Simulation summary

Crystal; Space group; System; Theory; Remark; Result
trigonal Au₂In₆Sn; P-3m1; neutral vacancy on the Sn sublattice, cell size N_atoms = 36; HSE06; -; density of states within about 0.4 eV of the Fermi energy 0.344 states/eV per atom
monoclinic HfZrTiWS₈; P2/m; -; rev-vdW-DF2; -; density of states within about 0.4 eV of the Fermi energy 0.381 states/eV per atom
monoclinic Pt₆Ni₅Al; C2/m; -; PBEsol; -; "density of states within about 0.4 eV of the Fermi energy 1.319 states/eV per atom; spin polarization P close to the Fermi level -31.38 %; largest single-site spin moment (m_max) 0.623 μ_B"
cubic NiSeS; P2₁3; Co substituting for Ni, 1/8 substitution; r2SCAN+rVV10; doubtful: the average over energy may be far from the value at the Fermi level itself, and can even change the other way; density of states within about 0.4 eV of the Fermi energy 0.674 states/eV per atom
orthorhombic La₂GaTe; Cmcm; Cd substituting for Ga, 1/8 substitution; MS-PBEl; -; density of states within about 0.4 eV of the Fermi energy 0.787 states/eV per atom
triclinic WPt; P-1; -; r2SCAN+SOC; -; density of states within about 0.4 eV of the Fermi energy 0.537 states/eV per atom
tetragonal WCr₂PtC; P4/mmm; -; HISS; -; "density of states within about 0.4 eV of the Fermi energy 0.326 states/eV per atom; largest single-site spin moment (m_max) 2.516 μ_B"
triclinic Ta₈MnMo; P-1; -; LDA; -; density of states within about 0.4 eV of the Fermi energy 0.930 states/eV per atom
cubic SrWO₃; -; -; TPSS; -; density of states within about 0.4 eV of the Fermi energy 0.331 states/eV per atom
monoclinic Ca₄In₄AsP₃; Pm; -; SG4; -; density of states within about 0.4 eV of the Fermi energy 0.256 states/eV per atom
rhombohedral Mo₂PtAl₉; R3; neutral vacancy on the Mo sublattice (next to 12 Al), cell size N_atoms = 48; r2SCAN; -; density of states within about 0.4 eV of the Fermi energy 0.421 states/eV per atom
tetragonal CaCo₂Si₂N; I4/mmm; P substituting for N, 1/5 substitution; HSE12; -; density of states within about 0.4 eV of the Fermi energy 0.253 states/eV per atom